Simulation summary

With LAK, we obtain for AuCu (P-6m2) a cell volume V of 32.05 Å³ and a number of formula units Z of 1.